Compound	Method	Remark	Vibrational contribution to the entropy at 300 K [k_B per atom]	Zero-point energy [meV atom⁻¹]
a-Zr$_{0.5}$Al$_{0.28}$Hf$_{0.16}$Nb$_{0.06}$O$_{1.89}$	r²SCAN+rVV10	a learned potential made the glass	2.10	74.1
amorphous Si52N38O10 at 2.454 g/cm³	r²SCAN+rVV10	a learned potential made the glass	1.55	96.5
a-ZrYO$_{x}$N$_{y}$ (Zr:Y = 54:46, O:N = 95:5)	r²SCAN+rVV10	a learned potential made the glass	2.41	64.0
a-Si$_{0.84}$Al$_{0.1}$Mg$_{0.06}$O$_{1.89}$	r²SCAN+rVV10	a learned potential made the glass	1.71	102
a-Si$_{0.85}$C$_{0.15}$ (mass density 2.364 g cm⁻³)	r²SCAN+rVV10	a learned potential made the glass	2.16	68.6
a-Zr$_{0.33}$Si$_{0.31}$Ti$_{0.19}$Hf$_{0.17}$O$_{2}$	r²SCAN+rVV10	a learned potential made the glass	2.06	80.8
a-In$_{0.06}$Se$_{0.94}$	r²SCAN+rVV10	a learned potential made the glass	5.40	23.7
a-Ge$_{0.36}$As$_{0.16}$Te$_{0.31}$Se$_{0.17}$	r²SCAN+rVV10	a learned potential made the glass	5.11	24.4
a-In$_{0.64}$Sn$_{0.18}$Zn$_{0.13}$Si$_{0.05}$O$_{1.55}$	r²SCAN+rVV10	a learned potential made the glass	2.59	64.0
a-Hf$_{0.48}$Y$_{0.2}$Al$_{0.17}$La$_{0.15}$O$_{1.74}$	r²SCAN+rVV10	a learned potential made the glass	2.45	66.9
a-Hf$_{0.82}$Mg$_{0.1}$La$_{0.08}$O$_{1.86}$	r²SCAN+rVV10	a learned potential made the glass	2.47	66.6
amorphous Al74Si18Y8 oxide	r²SCAN+rVV10	a learned potential made the glass	1.67	91.5
a-B$_{0.38}$C$_{0.62}$ (mass density 3.042 g cm⁻³)	r²SCAN+rVV10	a learned potential made the glass; the glass is under strong stress	0.600	152
a-Hf$_{0.56}$La$_{0.35}$Si$_{0.09}$O$_{1.825}$	r²SCAN+rVV10	a learned potential made the glass	2.65	64.7
a-Ge$_{0.32}$As$_{0.07}$Se$_{0.61}$	r²SCAN+rVV10	a learned potential made the glass	4.77	28.3
a-HfAlO$_{x}$N$_{y}$ (Hf:Al = 54:46, O:N = 56:44)	r²SCAN+rVV10	a learned potential made the glass	2.10	78.0